Simulation summary

r2SCAN, with independent particles gives Y9In3O2 (P-3m1) a k (film, λ = 365 nm) of 1.89 and a refractive index n of the film at 365 nm of 1.87.
r2SCAN, with independent particles predicts that BiPdBa (Pnma) has a k (film, λ = 365 nm) of 2.09 and a refractive index n of the film at 365 nm of 2.57.
r2SCAN+U with the gap of HSE06, with independent particles gives Ir2Rh4Pt3Ni3O18 (P3) a k (film, λ = 365 nm) of 1.89 and a refractive index n of the film at 365 nm of 3.26.
r2SCAN+rVV10, with independent particles predicts that HoCu2In (Fm-3m) has a k (film, λ = 365 nm) of 2.37 and a refractive index n of the film at 365 nm of 2.47.